compound  space group  case  theory  remark  result
rhombohedral Sn<sub>4</sub>MgSe<sub>5</sub>  R-3m  -  PET-OMat-S (machine-learned potential)  -  lowest q = 0 optical phonon frequency ν<sub>opt</sub> (minus sign if imaginary) 27.55 1/cm
monoclinic SnThTl<sub>2</sub>Te<sub>4</sub>  P2/m  -  r2SCAN+rVV10  -  formation enthalpy -0.8 eV/atom
orthorhombic Y<sub>5</sub>AsSe<sub>4</sub>  Immm  -  r2SCAN meta-GGA  -  density of states at the Fermi level 0.45 per eV per atom
non-crystalline 90.5In<sub>2</sub>O<sub>3</sub>-9.5SnO<sub>2</sub> (mol%)  -  -  r2SCAN+rVV10  a learned potential made the glass  volumetric mass density 6.89 g/cm^3
trigonal potassium pentavanadate  P31m  -  r2SCAN meta-GGA  -  density of states effective mass for electrons 5.8 m_0; effective DOS N<sub>c</sub> (T = 300 K) 3.5e+20 cm⁻³; CB1–CB2 separation 0.00 eV; hole eff. mass 4.3 m_0; hole density-of-states effective mass 11 m_0; 300 K effective density of valence-band states N<sub>V</sub> 9.2e+20 cm⁻³
Td-niobium iridium tetratelluride  -  -  r2SCAN+rVV10  -  bulk modulus B<sub>0</sub> 40 GPa
orthorhombic ordered ZnS<sub>0.2</sub>Se<sub>0.6</sub>Te<sub>0.2</sub>  Imm2  -  DFT (PBEsol)  doubtful  mean electronic dielectric constant ε<sub>∞</sub> 7.597; directionally averaged lattice thermal conductivity κ<sub>L</sub> at room temperature 10.67 W m-1 K-1; average lattice thermal conductivity of the isotopically pure crystal at room temperature 11.02 W m-1 K-1; static refractive index n(0) averaged over directions 2.756
rhombohedral nickel(IV) oxide  R-3m  -  r2SCAN+U+rVV10  -  average self-force constant of Ni 613 N/m; average self-force constant of O 285 N/m
rhombohedral SnZnSbAs  R3m  electron transport  r2SCAN with spin–orbit coupling  The undoped crystal's own electrons and holes change the coefficient by 10 μV/K or more up to 10¹⁹ per cm³ at 300 K, up to 10¹⁹ at 600 K and up to 10²⁰ at 900 K, and the second set's often at heavier doping and lower temperature too. Those values hang on the overlap, and on giving electrons and holes the same relaxation time. r2SCAN can close a real gap. HSE06 gives these bands a gap of 0.24 eV  thermoelectric power at room temperature and a carrier density of 1e+18 cm⁻³ -63 uV/K; thermoelectric power at room temperature and a carrier density of 1e+19 cm⁻³ -137 uV/K; thermoelectric power at room temperature and a carrier density of 1e+20 cm⁻³ -66 uV/K
PbGe2O6  P321  -  HSE06 hybrid DFT  -  theoretical minimum direct band gap 1.88 eV; theoretical band-gap energy (incl. SOC) 1.90 eV
Sc6ZnAl3  P21/m  -  r2SCAN meta-GGA  -  shear elastic modulus 39.3 GPa; Young's modulus of elasticity 100 GPa; negative ratio of transverse to axial strain 0.28; crystal density 3.41 g/cm^3; bulk modulus −V(∂P/∂V) 74.5 GPa; universal anisotropy index A^U 1.3
rhombohedral tin triphosphide  R-3m  mobile holes (h⁺)  r2SCAN with spin–orbit coupling  The undoped crystal's own electrons and holes change the coefficient by 10 μV/K or more up to 10²¹ per cm³ at 300 K, up to 10²¹ at 600 K and up to 10²¹ at 900 K, and the second set's often at heavier doping and lower temperature too. Those values hang on the overlap, and on giving electrons and holes the same relaxation time. r2SCAN can close a real gap. HSE06 gives these bands no gap  thermoelectric power at 600 K and a carrier density of 1e+18 cm⁻³ 6 uV/K; thermoelectric power at 600 K and a carrier density of 1e+19 cm⁻³ 6 uV/K; thermoelectric power at 600 K and a carrier density of 1e+20 cm⁻³ 6 uV/K; thermoelectric power at 600 K and a carrier density of 1e+21 cm⁻³ 4 uV/K
Cs2LiLa(BO3)2  Pbcm  -  r2SCAN shifted to the HSE06 gap  -  n(0) 1.71; electronic dielectric constant 2.93; index of refraction n for 589 nm light 1.73; Δn (long-wavelength limit) 0.013; optical anisotropy Δn (589 nm) 0.013; Abbe number V<sub>d</sub> 55
BaCa5Te6  C2/m  Li on Ca's site, site 2d at 0 0.5 0.5, in the growth that favours it most  r2SCAN+rVV10 with HSE06 band edges  further charges may be stable  formation energy ΔE<sub>f</sub> with the Fermi level at the center of the bandgap 0.10 eV
orthorhombic In<sub>2</sub>BaSe<sub>4</sub>  Fddd  Fe dopant on an In site (FeIn), 32h site at (0.09, 0.3, 0.25)  r2SCAN+rVV10 with HSE06 band edges  further charges may be stable  zero-phonon energy for hole capture at a centre of charge -1 1.80 eV; lattice reorganization energy λ (h⁺ capture, initial q = -1) 0.25 eV; mean phonon energy ħω for hole capture at q = -1 19 meV; lower bound on the Huang–Rhys factor S for hole capture in charge state -1 13.1; classical hole capture barrier (q = -1) 2.39 eV; peak photon energy emitted if hole capture by the -1 charge state is radiative 1.55 eV
tetragonal Al<sub>7</sub>AuSr<sub>2</sub>  P-4m2  -  r2SCAN meta-GGA  -  400–700 nm absorption cross section per volume of a sphere in water in the small-particle limit 11 μm²/μm³; 700–1350 nm absorption cross section per volume of a sphere in water in the small-particle limit 5.0 μm²/μm³
trigonal ordered Cd<sub>0.2</sub>Zn<sub>0.8</sub>Te  P3m1  -  r2SCAN+rVV10  without LO-TO splitting  highest optical phonon frequency at Γ 203 1/cm
IrGaGe  F-43m  on the lattice of CoGaGe  r2SCAN meta-GGA  -  ⟨d<sub>NN</sub>⟩ 2.419 Å; average Ir-site bond length (8 nearest neighbors) 2.419 Å
orthorhombic TiSi(210) on top of cubic BAs(110)  -  -  r2SCAN+rVV10  this method failed a lab check: work of separation  W<sub>sep</sub> 1.82 J m⁻²
hexagonal La(0001) on top of 2H-AgAlO<sub>2</sub>(11-20)  -  -  r2SCAN+rVV10  this method failed a lab check: work of separation  W<sub>sep</sub> 3.08 J m⁻²
triclinic C<sub>20</sub>H<sub>10</sub>Br<sub>8</sub>O<sub>4</sub>  P-1  -  rVV10  -  volume 14 Å^3/atom
tetragonal WTiN<sub>2</sub>  I4<sub>1</sub>/amd  -  SevenNet-l3i5 (machine-learned potential)  -  volume 10 Å^3/atom
(100)-oriented monoclinic AlSc<sub>4</sub>YN<sub>6</sub> surface  C2/m  t<sub>film</sub> = 4.7 Å  r2SCAN meta-GGA  doubtful: the cell's symmetry or starting geometry may have kept it from a lower structure  surface energy σ 3.2 J m⁻²
hexagonal WCoLa<sub>3</sub>O<sub>6</sub>S<sub>3</sub>  P6<sub>3</sub>/m  Zr dopant on a La site (ZrLa), at the allowed chemical potentials that minimize its formation energy  r2SCAN with HSE06 band edges  further charges may be stable  formation energy ΔE<sub>f</sub> with the Fermi level at the center of the bandgap 1.83 eV